Simulation summary

Task: estimate the HSE06 hybrid DFT result for ZnHgRbF6 (C2/m).
Answer: theoretical band gap 0.20 eV